With r²SCAN, we obtain for amorphous Sn71Al19Ga10 oxide (remark: a learned potential made the glass) a static k value of 14.151.

Calculations on a-La<sub>0.73</sub>Hf<sub>0.27</sub>O<sub>1.492</sub>N<sub>0.095</sub> with r2SCAN+rVV10 (remark: a learned potential made the glass) yield a minimum thermal conductivity at room temperature (Cahill-Pohl model) of 0.73 W m⁻¹ K⁻¹, a κ<sub>min</sub> (Cahill-Pohl, high-T limit) of 0.79 W m⁻¹ K⁻¹, a longitudinal elastic wave speed of 4.49 km s⁻¹ and a S-wave velocity of 2.25 km s⁻¹.

With r2SCAN+U, we obtain for TlFeCrF6 (space group Cc) a shortest Cr–F bond length of 1.91 Å, a shortest Fe–F bond length of 2.05 Å and a shortest Tl–F bond length of 2.77 Å.

Calculations on WMo<sub>2</sub>Al<sub>8</sub> (space group C2/m, monoclinic) with r²SCAN yield a colour parameter L* of 77, a CIELAB a* of -2, a CIELAB b* of 0.00 and a C*<sub>ab</sub> of 2.